Calculated properties

* Sc2AlSi2 in P4/mbm: r²SCAN plasma frequency along the a axis 3.3 eV, plasma energy along the c axis 3.4 eV
* L12 LaPd3 in Pm-3m: r²SCAN ħω_p 4.6 eV, RMS Fermi speed 0.81 ×10⁶ m/s, Fermi-level density of states g(EF) summed over spin 0.23 per eV per atom, Eliashberg coupling constant λ 0.13, electron-phonon coupling parameter for transport 0.15, λtr-weighted median phonon energy 11 meV
* D03 Ta3W in Fm-3m: r²SCAN ħω_p 8.4 eV, RMS Fermi speed 0.69 ×10⁶ m/s, Fermi-level density of states g(EF) summed over spin 0.97 per eV per atom, Eliashberg coupling constant λ 0.65, electron-phonon coupling parameter for transport 0.63, λtr-weighted median phonon energy 16 meV
* TiNiP in Pnma: r²SCAN plasma frequency along the a axis 2.6 eV, ωp (E ∥ b) 1.9 eV, plasma energy along the c axis 2.1 eV